crystal & space group & method & computed bandgap [eV] \\
\hline
Pb₂SeBr₂ & R-3m, No. 166 & HISS & 2.19 \\
Cs₂BaNpF₈ & I-4m2, No. 119 & HSE & 4.15 \\